Calculated properties

BiSn4S7 (Cm) / r²SCAN+rVV10 / nearest neighbours (Sn–S): 2.53 Å / nearest neighbours (Bi–S): 2.65 Å
ordered Cs0.625Rb0.375Cl (R-3m) / r²SCAN+rVV10 / mean electron mass: 0.43 electron masses